DFT results

compound & theory & conduction band offset E$_{c}$(top layer) − E$_{c}$(bottom layer) [eV] \\
\hline
MoSSe/GeS heterobilayer & r²SCAN+rVV10 with HSE06 band edges & -0.518 \\
WSi$_{2}$N$_{4}$/PtSeS heterobilayer & r²SCAN+rVV10 with HSE06 band edges & 1.63 \\
PtTeS/BiOI heterobilayer & r²SCAN+rVV10 with HSE06 band edges & -0.400 \\
MgCl2 on MoTe2 & r²SCAN+rVV10 with HSE06 band edges & 1.89 \\